Simulation summary

r²SCAN predicts that Sr2InTaO6 (C2/m) has a conventional cell volume (Z = 2) of 270.3 Å³.

rev-vdW-DF2 gives La₂NBr₂ (P-3m1, no. 164) a conventional cell volume (5 atoms) of 131.2 Å³.

r²SCAN gives CsTiF₄ (Cmcm, no. 63) a conventional cell volume of 451.0 Å³ and a number of formula units Z of 4.

LAK gives AlI₃ (P2₁/c, no. 14) a conventional cell volume (Z = 4) of 695.4 Å³.

PBEsol gives Mo3Ru (Immm) a conventional cell volume of 119.3 Å³ and a number of atoms in the cell of 8.

BLYP gives YCuF₆ (R-3m, no. 166) (remark: doubtful) a conventional cell volume (hexagonal axes, 24 atoms) of 283.0 Å³.

BLYP predicts that LaZnSbN (R3m, no. 160) has a conventional cell volume (hexagonal axes, Z = 3) of 297.6 Å³.

MACE-MPA-0 (machine-learned potential) gives CaAl2SnO6 (R3) a conventional cell volume (hexagonal axes, 30 atoms) of 322.1 Å³.

r2SCAN+rVV10 predicts that Tl2GeS4 (P-1) has a conventional cell volume of 370.6 Å³ and a number of atoms in the cell of 14.

PBEsol gives half-Heusler ScPtSb (F-43m, no. 216) a conventional cell volume (12 atoms) of 251.0 Å³.

optB88-vdW gives AgYNF (P3m1) (remark: doubtful) a conventional cell volume of 68.49 Å³ and a number of formula units Z of 1.

PET-OMat-S (machine-learned potential) predicts that SnGeTe₂ (Cm, no. 8) has a conventional cell volume of 246.7 Å³ and a number of formula units Z of 2.

PBE gives Au (Fm-3m) a conventional cell volume of 72.66 Å³, a number of atoms in the cell of 4 and a volume per atom of 18.17 Å³.

r2SCAN+U predicts that Tl₂V₂O₇ (P2₁/c, no. 14) has a conventional cell volume (Z = 4) of 758.1 Å³.

revTPSS gives Sc4CoAl (F-43m) a conventional cell volume (96 atoms) of 1880 Å³.

PBEsol gives Fe3Pt4Ni2 (C2/m) a conventional cell volume (18 atoms) of 233.3 Å³.

r²SCAN gives BaAgBr₆ (C2/m, no. 12) a conventional cell volume of 505.9 Å³ and a number of formula units Z of 2.

r²SCAN gives Fe₂Co₄NiAl₃ (R-3m, no. 166) a conventional cell volume (hexagonal axes) of 345.0 Å³ and a number of atoms in the cell of 30.

r2SCAN+rVV10 predicts that LuScO₂I₂ (C2/m, no. 12) has a conventional cell volume (24 atoms) of 566.4 Å³.

PBEsol gives Li₂NaBi (Fm-3m, no. 225) a conventional cell volume (16 atoms) of 335.5 Å³ and a volume per atom of 20.97 Å³.

PET-OMAD-S (machine-learned potential) predicts that KLuAg8Sb4 (C2/m) has a conventional cell volume (Z = 2) of 600.6 Å³.

r2SCAN+rVV10 gives CoAu₃(NH₃)₆(CN)₆·2H₂O (P-1, no. 2) a conventional cell volume (Z = 1) of 458.6 Å³.

HSE06 gives Sr₁₁HgZn₂₄O₃₆ (P2/m, no. 10) a conventional cell volume of 890.6 Å³ and a number of atoms in the cell of 72.

BEEF-vdW gives Mg2HfZn6 (P6/mmm) a conventional cell volume of 155.7 Å³ and a number of formula units Z of 1.

r²SCAN predicts that K2CdF6 (Fm-3m) has a conventional cell volume of 564.2 Å³ and a number of atoms in the cell of 36.

PBEsol gives ScInAl2N4 (Cmmm) a conventional cell volume of 165.4 Å³ and a number of formula units Z of 2.

r2SCAN+rVV10 gives PdPtAuTe4 (Imma) a conventional cell volume (Z = 4) of 733.9 Å³ and a volume per atom of 26.21 Å³.

rev-vdW-DF2 gives WTaSe₄ (P-6m2, no. 187) a conventional cell volume (6 atoms) of 128.1 Å³.

r2SCAN+SOC predicts that Ag4AuSn (C2) has a conventional cell volume of 218.2 Å³ and a number of formula units Z of 2.

r²SCAN gives HfSnTe₄ (Imma, no. 74) a conventional cell volume (24 atoms) of 801.9 Å³.

r²SCAN predicts that Al₂NP (Pmn2₁, no. 31) has a conventional cell volume (Z = 2) of 116.9 Å³ and a volume per atom of 14.62 Å³.

PBEsol gives Ba₂Cu₃O₄Cl₂ (I4/mmm, no. 139) a conventional cell volume of 416.5 Å³, a number of formula units Z of 2 and a volume per atom of 18.93 Å³.